## C₅FeO₅ (C2/c, #15), at 6 GPa
mBJ results
average electron effective mass: 3.21 m_0

## Ag₂BiCl₆Tl (R3, #146)
SG4 results
average electron effective mass: 2.00 m_0

## Br₂ClRb₃ (P3̄m1, #164)
PBEsol results
average electron effective mass: 0.38 m_0

## chalcopyrite N₂SiZn
PBEsol results
average electron effective mass: 0.35 m_0

## cubic perovskite O₃SnSr, +3% biaxial strain in the (111) plane
LDA (VWN) results
average electron effective mass: 0.17 m_0

## ordered Cu₂MgSi₀.₅Ge₀.₅S₄ (Pm, #6)
r²SCAN results
average electron effective mass: 0.35 m_0

## ordered InI₀.₂Cl₀.₈ (C2/m, #12)
r2SCAN+rVV10 results
average electron effective mass: 0.36 m_0

## Br₆MgRbU (P3̄1c, #163)
r2SCAN+U results
average electron effective mass: 6.30 m_0

## Ba₄Nd₄O₁₅PtZn₃ (P6₃mc, #186)
r²SCAN results
average electron effective mass: 5.80 m_0

## SrCdGe2As4 (P1)
HSE06 results
average electron effective mass: 0.12 m_0

## CrVO4-type InO₄P, carriers: electrons
HSE06 with spin-orbit coupling where it matters, over all directions results
average electron effective mass: 0.40 m_0

## H₁₆Na₂O₁₂S (P1̄, #2), +2.25% biaxial strain in the (001) plane, other dimensions held
LDA results
average electron effective mass: 0.53 m_0

## B₂CaMnO₅ (P2₁/c, #14)
r2SCAN+U results
average electron effective mass: 0.55 m_0

## MnIn2GeO6 (R3)
r2SCAN+U results
average electron effective mass: 0.25 m_0

## MgN₂Ti (I4₁/amd, #141)
r²SCAN results
average electron effective mass: 0.33 m_0

## ordered Mg₀.₈Zn₀.₂O (R3̄m, #166)
PBEsol results
average electron effective mass: 0.36 m_0

## Cs3Ce2US6 (C2/m)
r2SCAN+rVV10 results
average electron effective mass: 0.56 m_0

## C₁₆H₁₃BrO₂S (P1̄, #2)
r2SCAN+rVV10 results
average electron effective mass: 3.50 m_0

## AlHS₂ (Cmc2₁, #36)
r2SCAN+rVV10 results
average electron effective mass: 0.42 m_0

## K₂O₃Zn₂ (C2/m, #12)
r²SCAN results
average electron effective mass: 0.36 m_0

## Cu₂O₂Sr (I4₁/amd, #141), +2% biaxial strain in the (100) plane, other dimensions held
r²SCAN results
average electron effective mass: 1.26 m_0

## MgSSe₂Zn₂ (I4̄m2, #119)
r²SCAN results
average electron effective mass: 0.18 m_0

## Ho₃N₄OP (I4/mcm, #140)
r²SCAN results
average electron effective mass: 0.97 m_0

## AgHF2 (P63/mmc), +2.4% biaxial strain in the (0001) plane, other dimensions held
HISS results
average electron effective mass: 0.62 m_0

## SrLu2HfO6 (R-3), +2% biaxial strain in the (0001) plane, other dimensions held
HSE06 results
average electron effective mass: 0.43 m_0

## C₇H₄BrNO₃ (P2₁/c, #14)
r2SCAN+rVV10 results
average electron effective mass: 6.50 m_0

## MgO₃Te (Pnma, #62)
r²SCAN results
average electron effective mass: 1.20 m_0

## MgO₈Te₃ (C2/c, #15)
r²SCAN results
average electron effective mass: 0.54 m_0

## Sc3GaSe3S3 (R3)
r²SCAN results
average electron effective mass: 0.98 m_0

## Ba₂HoInS₅ (Cmc2₁, #36)
r2SCAN+rVV10 results
average electron effective mass: 0.35 m_0

## Cs₂I₆Tc (Fm3̄m, #225)
r2SCAN+rVV10 results
average electron effective mass: 1.50 m_0

## AlGaS₃ (Cmc2₁, #36)
r2SCAN+rVV10 results
average electron effective mass: 0.49 m_0